Compound & Symmetry & Method & Remark & Energy relative to the R-3m order [meV/atom] \\
\hline
monoclinic CuInSe$_{2}$ & C2/m & vdW-DF-C09 & doubtful: it includes the strain energy of another functional's geometry & 13.00 \\